formula; space group; system; functional; remark; result
LaPd4Al8; I4/mmm, #139; -; r²SCAN; -; "shortest Pd–Al bond length 2.62 Å; Al–Al nearest-neighbor distance 2.67 Å; shortest La–Al bond length 3.12 Å"
Cs3Bi2Cu3S6; P2_1/c, #14; -; r2SCANh; -; "calculated direct band gap 1.31 eV; mass density 5.21 g/cm3; decomposition energy (negative if stable) 39 meV/atom"
Sc4C3; I-43d, #220; -; r2SCAN's bands fitted to HSE06's (with spin-orbit coupling); -; SOC-included HSE06 gap of the input bands 0.97 eV
BaAl2Ge2O8; C2/c; Al on Ge's site, site 8f at 0.14 0.07 0.89; r2SCAN with HSE06 band edges; further charges may be stable; "N_unpaired (q = 0) 1; N_unpaired (q = -1) 0.00"
Ba2Pt6ZnGe; C2/m, #12; -; r²SCAN; -; "absolute value of eQV_zz/h at the zinc nucleus 30.0 MHz; maximum zinc nuclear quadrupole resonance (NQR) frequency 8.88 MHz; V_zz(Ge) -10.4 ×10²¹ V/m²; EFG asymmetry parameter η at the Ge site 0.60; absolute value of eQV_zz/h at the germanium nucleus 49.1 MHz; maximum germanium nuclear quadrupole resonance (NQR) frequency 7.94 MHz"
C6H11Cl3O2; P2_1/c, #14; -; HSE06+D3; -; "cell parameter a 12.58 Å; b 4.985 Å; cell parameter along the c axis 16.32 Å; mass density 1.628 g/cm3; average nearest-neighbor distance 1.166 Å; interaxial angle β in the conventional cell 118.0 deg"
Co5Pt2Pd; R3m; no spin; optPBE-vdW; -; density of electronic states g(E) within roughly 0.4 eV on either side of the Fermi level 2.238 states/eV per atom
Sc3Ni2; P-3m1, #164; -; r²SCAN; -; "imaginary part of the interband dielectric function at 3 eV 12; imaginary part of the interband dielectric function at 5 eV 7.2"
In2NP; P3m1, #156; -; PBEsol; -; softest optical mode frequency at q = 0 (negative if unstable) 39.57 cm-1
melt-quenched amorphous Ge0.08As0.28Se0.59S0.05; -; -; r2SCAN+rVV10; a learned potential made the glass; "harmonic phonon specific heat at 500 K 0.326 J/(g K); harmonic phonon specific heat at 600 K 0.328 J/(g K)"
Sr2CaMgSe4; P2/m, #10; absolute temperature 300 K; r2SCAN+rVV10; -; "phonon frequency below which 50% of the heat is carried 52 cm-1; phonon frequency below which 90% of the heat is carried 127 cm-1"
RbYS2; P63/mmc; +2.25% biaxial strain in the (10-10) plane; WC; -; softest optical mode frequency at q = 0 (negative if unstable) 42.21 cm-1
RbFeO2; Pbca; -; r²SCAN; -; "critical temperature for antiferromagnetic order 1010 K; magnetic transition temperature (MFA) 1590 K; Weiss temperature -1500 K"
YMnAu4; P4/mmm, #123; -; r²SCAN; -; "V_zz(Y) -1.19 ×10²¹ V/m²; EFG asymmetry parameter η at the Y site 0.00; V_zz(Mn) -1.07 ×10²¹ V/m²; EFG asymmetry parameter η at the Mn site 0.00; absolute value of eQV_zz/h at the manganese nucleus 8.51 MHz; maximum manganese nuclear quadrupole resonance (NQR) frequency 2.55 MHz"
Cu2ZnSiTeSe3; Cm, #8; -; HSE06; -; calculated direct band gap 1.34 eV
Dy3CuSnS7; P63; -; r2SCAN shifted to the HSE06 gap; -; "n_o(589 nm) 2.79; refractive index along the c axis at 589 nm 2.76"
FrRb2VTe4; I-42m, #121; -; HSE06; -; m_e* 1.03 m₀
CdGaSbTe; Pmn21; -; a search for surface states (r2SCAN); -; surface band gap (semilocal DFT) 0.63 eV
Ca2ScZrAs4; P2/m, #10; -; r²SCAN; -; "lightness (L*) 68; a* coordinate in CIELAB color space -4; color parameter b* 13; chroma in the CIE L*a*b* colour space 14"
SrCa2SbO6; R-3, #148; -; r²SCAN; -; mean atomic volume 15 A^3/atom
Ca2InS4; P-1; -; r2SCAN + SOC; -; "energy separation of the spin-split valence bands 0.00 meV; spin-splitting parameter α of the valence band 0.00 eV Å; SOC-induced conduction-band spin splitting 0.00 meV; spin-splitting parameter α of the conduction band 0.00 eV Å"
Y4GeSbTe2; P2/m, #10; -; r2SCAN+rVV10; -; "centroid of the occupied Sb 5s PDOS (E_F = 0) -9.88 eV; Sb 5p PDOS per atom integrated over occupied states 3.9; centroid of the occupied Sb 5p PDOS (E_F = 0) -2.91 eV; Te 5s PDOS per atom integrated over occupied states 1.6; centroid of the occupied Te 5s PDOS (E_F = 0) -12.42 eV; Te 5p PDOS per atom integrated over occupied states 4.6"
KNaSmNbO5; P4/nmm, #129; -; r2SCAN shifted to the HSE06 gap; -; "n_o(589 nm) 1.91; refractive index along the c axis at 589 nm 1.89"
CaHf(AsO4)2; I-4m2, #119; -; r²SCAN; -; "electron density-of-states effective mass 0.46 m₀; effective density of states in the conduction band at 300 K 7.8e+18 per cm³; spacing of the two lowest CBs 1.40 eV; valence-band hole effective mass 3.5 m₀; effective hole mass for density of states calculations 5.2 m₀; effective density of states for holes at T = 300 K 2.9e+20 per cm³"